Simulation summary

- CdSiAsN [#24]: HSE06 (remark: doubtful: it includes the strain energy of another functional's geometry) mixing enthalpy with respect to I4̄2d CdSiAs₂ and I4̄2d CdSiN₂ 199.7 meV atom⁻¹